Computed values

| Compound | Symmetry | Theory | Result |
|---|---|---|---|
| HgZn3Se4 | P3m1 | DFT (PBE) | unit-cell volume 202.4 Å³; number of formula units Z 1 |
| GeSc2Se2Te2 | I-4m2 | SevenNet-0 (machine-learned potential) | volume of the conventional unit cell (14 atoms) 375.0 Å³ |
| BiGaO₃ | R-3c, No. 167 | DFT (PBEsol) | unit cell volume (hexagonal axes, Z = 6) 347.8 Å³ |
| Na4TeSeO6 | P3 | DFT (PBEsol) | unit cell volume (12 atoms) 177.4 Å³ |
| CrIr₅ | C2/m, No. 12 | r2SCAN meta-GGA | unit cell volume 167.6 Å³; number of formula units Z 2 |
| Mg₃Se₂S | Immm, No. 71 | r2SCAN meta-GGA | unit-cell volume (12 atoms) 234.4 Å³ |
| TaSi₃Ge₄ | P-4m2, No. 115 | DFT (PBEsol) | unit cell volume 178.6 Å³; number of atoms in the cell 8 |
| Cd3HgS4 | P-43m | Stillinger-Weber (force field) | volume of the conventional unit cell 199.3 Å³; number of atoms in the cell 8 |